Within r2SCAN meta-GGA, Sc4ZrNi5 [P4/mmm] is found to have a scandium 3d density of states at the Fermi energy per eV per scandium atom of 0.58, a zirconium 4d density of states at the Fermi energy per eV per zirconium atom of 0.85 and a nickel 3d density of states at the Fermi energy per eV per nickel atom of 0.49.